Simulation summary

Q: What does r2SCAN with HSE06 band edges give for H_i in IrF3 (R-3c, #167) (in the growth that favours it most)?
A: The defect formation energy at the valence band maximum (q = +1) is 1.31 eV and the defect formation energy at the valence band maximum (q = -1) is 4.36 eV.

Q: What does r2SCAN+rVV10 with HSE06 band edges give for Eu_Li in BaLiAs (P-6m2, #187) (in the growth that favours it most) (remark: further charges may be stable)?
A: The defect formation energy at the valence band maximum (q = +2) is 0.60 eV, the defect formation energy at the valence band maximum (q = +1) is 0.42 eV and the defect formation energy at the valence band maximum (q = 0) is 1.11 eV.

Q: What does r2SCAN with HSE06 band edges give for Fe on Rh's site in RhF3 (R-3c) (in the growth that favours it most)?
A: The defect formation energy at the valence band maximum (q = 0) is 0.21 eV and the defect formation energy at the valence band maximum (q = -1) is 3.36 eV.

Task: estimate the r2SCAN with HSE06 band edges result for Cl_O in tetragonal TiBaO3 (P4mm, #99) (site 1b at 0.5 0.5 0.04, in the growth that favours it most) (remark: further charges may be stable; By its imaginary polar vibration the perfect crystal would distort at 0 K, and these numbers are for the undistorted form).
Answer: defect formation energy at the valence band maximum (q = 0) 2.52 eV